Simulation summary

crystal  symmetry  system  method  result
CsLi2ScI6  R-3  -  r2SCAN+rVV10  field gradient's asymmetry (Sc) 0.00; quadrupole coupling size (Sc) 0.650 MHz; highest NQR line (Sc) 0.139 MHz; field gradient Vzz (I) 15.3 ×10²¹ V/m²; field gradient's asymmetry (I) 0.04; quadrupole coupling size (I) 255 MHz
Sr2InRuO6  C2/m, monoclinic  -  r2SCAN with spin–orbit coupling  magnetic anisotropy constant 0.17 MJ/m³; magnetic anisotropy energy 0.14 meV per magnetic atom
Zr2TaIr3  Immm, orthorhombic  -  r2SCAN  states at the Fermi level per eV per atom of its element (Zr 4d) 0.26; states at the Fermi level per eV per atom of its element (Ta 5d) 0.24; states at the Fermi level per eV per atom of its element (Ir 5d) 0.21
Ca2Ni3O8  C2/m  (110) surface, 5.0 Å film  r2SCAN+rVV10  surface ionization energy 5.27 eV